{"formula": "cubic yttrium oxide", "sg": "Ia3̄", "case": "gallium substitutional on yttrium (Ga_Y), Wyck. 8a, frac. coords. 0 0 0", "xc": "r2SCAN with HSE06 band edges", "emission linewidth at 300 K for hole capture by the -2 charge state [eV]": 0.69}
{"formula": "strontium calcium molybdenum oxide (Sr₂CaMoO₆)", "sg": "P2₁/c", "case": "oxygen-site vacancy (V_O), on the 4e position, fractional coordinates 0.36, 0.23, 0.05", "xc": "r2SCAN with HSE06 band edges", "remark": "further charges may be stable", "emission linewidth at 300 K for hole capture by the +1 charge state [eV]": 0.63}
{"formula": "luzonite-type In₀.₂₅Ga₀.₇₅P", "case": "phosphorus-on-indium antisite defect (P_In)", "xc": "r2SCAN with HSE06 band edges", "emission linewidth at 300 K for hole capture by the +1 charge state [eV]": 0.29}
{"formula": "KNaNdTaO₅", "sg": "P4/nmm", "case": "zirconium substitutional on neodymium (Zr_Nd)", "xc": "r2SCAN with HSE06 band edges", "remark": "further charges may be stable", "emission linewidth at 300 K for hole capture by the 0 charge state [eV]": 0.62}
{"formula": "strontium vanadium nitride (Sr₂VN₃)", "sg": "C2/c", "case": "nitrogen-site vacancy (v_N), Wyckoff position 8f (0.22, 0.34, 0.37)", "xc": "r2SCAN with HSE06 band edges", "remark": "further charges may be stable", "photoluminescence linewidth at 300 K for recombination of a conduction-band electron with the defect in charge state +3 [eV]": 0.45}
{"formula": "AgGaTe₂ (silver gallium telluride)", "sg": "I4̄2d", "case": "gallium-on-tellurium antisite defect (Ga_Te)", "xc": "r2SCAN+rVV10 with HSE06 band edges", "remark": "further charges may be stable", "photoluminescence linewidth at 300 K for recombination of a conduction-band electron with the defect in charge state 0 [eV]": 0.23}
{"formula": "CsTaB₂O₆", "sg": "Pmn2₁", "case": "silicon substitutional on boron (Si_B)", "xc": "r2SCAN with HSE06 band edges", "emission linewidth at 300 K for hole capture by the 0 charge state [eV]": 0.88}
{"formula": "Zn₂Si₂AsP₃", "sg": "C2", "case": "chromium substitutional on zinc (Cr_Zn)", "xc": "r2SCAN with HSE06 band edges", "photoluminescence linewidth at 300 K for recombination of a conduction-band electron with the defect in charge state +1 [eV]": 0.20}
{"formula": "Cu₂MgSiSeS₃", "sg": "Cm", "case": "phosphorus substitutional on silicon (P_Si)", "xc": "r2SCAN with HSE06 band edges", "emission linewidth at 300 K for hole capture by the 0 charge state [eV]": 0.35}
{"formula": "AgInGeTe4", "sg": "I-4", "case": "Pr on Ag's site", "xc": "r2SCAN+rVV10 with HSE06 band edges", "remark": "further charges may be stable", "emission linewidth at 300 K for hole capture by the +1 charge state [eV]": 0.31}
{"formula": "Sc₂(SeO₃)₂(SeO₄)", "sg": "P2₁/c", "case": "carbon substitutional on oxygen (C_O), on the 4e position, fractional coordinates 0.27, 0.72, 0.88", "xc": "r2SCAN with HSE06 band edges", "photoluminescence linewidth at 300 K for recombination of a conduction-band electron with the defect in charge state -1 [eV]": 0.55}
{"formula": "silver phosphide (Ag₃P₁₁)", "sg": "Cm", "case": "selenium substitutional on phosphorus (Se_P), Wyck. 2a, frac. coords. 0.81 0 0.04", "xc": "r2SCAN with HSE06 band edges", "emission linewidth at 300 K for hole capture by the 0 charge state [eV]": 0.37}